Simulation summary

r2SCAN gives wurtzite-stannite Cu<sub>2</sub>MnGeS<sub>4</sub> an energy above hull of 0.0 meV/atom, a cohesive energy of 3.93 eV/atom and a density of 4.18 g/cm³. Experimentally, it has a density of 4.11 g/cm³ (orthorhombic, X-ray density).
r²SCAN+rVV10 predicts that triclinic AgTcCl<sub>4</sub> [P-1] has an energy above hull of 12 meV/atom, a cohesive energy of 3.40 eV/atom and a density of 4.14 g/cm³.
r²SCAN+U gives Ba2CrNpO6 [Fm-3m] an energy above hull of 0.0 meV/atom, a density of 7.67 g/cm³ and a formation energy with spin-orbit coupling of -3.157 eV/atom.
r2SCAN gives MgSnGe2O6 [C2/c] an energy above hull of 109 meV/atom, a cohesive energy of 4.88 eV/atom, a density of 4.46 g/cm³ and a formation energy with spin-orbit coupling of -1.897 eV/atom.
r²SCAN+U gives trigonal KHgUBr<sub>6</sub> [P-31c] an energy above hull of 132 meV/atom and a density of 4.15 g/cm³.
r²SCAN+rVV10 predicts that cubic Rb<sub>2</sub>AgScI<sub>6</sub> [Fm-3m] has an energy above hull of 41 meV/atom, a cohesive energy of 3.06 eV/atom, a density of 4.53 g/cm³ and a formation energy with spin-orbit coupling of -1.271 eV/atom.
r²SCAN+U predicts that trigonal TlPbCeBr<sub>6</sub> [P-31c] has an energy above hull of 28 meV/atom and a density of 4.75 g/cm³.
r2SCAN predicts that orthorhombic Na<sub>4</sub>AgCl<sub>5</sub> [Immm] has an energy above hull of 2 meV/atom, a cohesive energy of 3.17 eV/atom and a density of 2.86 g/cm³.
r²SCAN+U+rVV10 gives triclinic Tl<sub>2</sub>GaTiBr<sub>6</sub> [P-1] an energy above hull of 60 meV/atom, a density of 5.32 g/cm³ and a formation energy with spin-orbit coupling of -1.000 eV/atom.
r²SCAN+U predicts that Mg14ZnCoO16 [P4/mmm] has an energy above hull of 6 meV/atom and a density of 4.00 g/cm³.
r²SCAN+rVV10 predicts that trigonal Cs<sub>3</sub>HgCd<sub>2</sub>Br<sub>9</sub> [P-3m1] has an energy above hull of 21 meV/atom, a cohesive energy of 2.64 eV/atom, a density of 5.10 g/cm³ and a formation energy with spin-orbit coupling of -1.369 eV/atom.
r²SCAN+rVV10 gives triclinic C<sub>16</sub>H<sub>12</sub>O<sub>2</sub>S<sub>9</sub> [P-1] an energy above hull of 236 meV/atom, a cohesive energy of 4.73 eV/atom and a density of 1.80 g/cm³.
r²SCAN+rVV10 gives monoclinic CsRb<sub>5</sub>Br<sub>6</sub> [C2/m] an energy above hull of 13 meV/atom, a cohesive energy of 3.14 eV/atom and a density of 3.49 g/cm³.
r²SCAN+rVV10 gives triclinic Cu<sub>2</sub>C<sub>3</sub>N<sub>3</sub>H<sub>5</sub>I<sub>2</sub> [P-1] an energy above hull of 226 meV/atom, a cohesive energy of 4.07 eV/atom, a density of 3.56 g/cm³ and a formation energy with spin-orbit coupling of -0.045 eV/atom.
r2SCAN gives Bi4Ti3O12 [Aea2] an energy above hull of 14 meV/atom, a cohesive energy of 5.29 eV/atom, a density of 7.80 g/cm³ and a formation energy with spin-orbit coupling of -2.177 eV/atom. In the lab, it shows a density of 7.85 g/cm³ (orthorhombic).
r²SCAN+rVV10 predicts that monoclinic PuH<sub>2</sub>Cl<sub>6</sub> [C2/c] has an energy above hull of 58 meV/atom, a cohesive energy of 3.22 eV/atom, a density of 3.39 g/cm³ and a formation energy with spin-orbit coupling of -1.430 eV/atom.